Simulation summary

Calculations on Li8SnO6 (space group R-3) with r2SCAN meta-GGA (remark: without LO-TO splitting) yield a maximum zone-center phonon frequency (no LO-TO splitting) of 648 cm⁻¹.
Calculations on TlAgCoCl4 (space group I-4, #82) with HSE06 hybrid DFT yield a calculated energy band gap of 3.73 eV.
Calculations on a S vacancy defect (Vac_S) in ordered AgTe0.5S1.5 (space group Cc, #9) (4a position (0.26, 0.46, 0.68), optimal growth conditions for forming this defect) with r²SCAN with HSE06 band edges (remark: further charges may be stable) yield a defect formation energy at the valence band maximum (q = +2) of -0.26 eV, a defect formation energy at the valence band maximum (q = +1) of 0.39 eV and a defect formation energy at the valence band maximum (q = 0) of 0.72 eV.
Calculations on Ca2HfWO6 (space group P2_1/c, #14) with r²SCAN+U yield a splitting between the top valence band and the next same-spin band of 0.00 eV.
Calculations on Ti0.53Nb0.37La0.1O2.135 glass with r²SCAN+rVV10 (remark: a learned potential made the glass; this method failed its lab check; its conductivities tend to be low) yield a vibrational thermal conductivity at 100 K in the Allen–Feldman model of 0.431 W/(m K), a vibrational thermal conductivity at 150 K in the Allen–Feldman model of 0.609 W/(m K), a vibrational thermal conductivity at 200 K in the Allen–Feldman model of 0.740 W/(m K), a vibrational thermal conductivity at 250 K in the Allen–Feldman model of 0.835 W/(m K), a vibrational thermal conductivity at 400 K in the Allen–Feldman model of 0.994 W/(m K) and a vibrational thermal conductivity at 500 K in the Allen–Feldman model of 1.05 W/(m K).
With DFT (PBEsol), we obtain for a neutral S vacancy defect (Vac_S) (site 3 of 8) in ordered Mg0.125Cd0.5Zn0.375S (space group Pm, #6) (32-atom supercell, referenced to the pure elements) a formation energy E_f of 3.31 eV.
Calculations on Ni7B (space group C2/m, #12) with r2SCAN meta-GGA yield a ρ of 8.88 g/cm³, an energy above the lowest-energy combination of other phases of 35 meV/atom, a crystal binding energy relative to isolated atoms of 4.93 eV/atom and an electronic DOS g(EF) of 0.92 per eV per atom.
With PET-OMAD-S (machine-learned potential), we obtain for Cd2TaN3 (space group C2/m, #12) (+2.4% uniaxial strain parallel to [100]) a ΔE vs. the undeformed cell of 4.467 meV/atom and a uniaxial stress (tension positive) of 4.705 GPa.